compound  symmetry  functional  net moment [μB/formula unit]
orthorhombic LuY2O4I  Cmcm  DFT-HSE06  0.00
SrZn2  P4/nmm  DFT-r2SCAN  0.00
monoclinic NbS2Br2  C2/m  HSE06+D3  0.00
PbFCl-type LaOCl  -  vdW-DF3-opt2  0.00